Computed values

r²SCAN+rVV10 gives monoclinic Sc5SiTe5 (001) (C2/m) a surface energy of 0.68 J/m².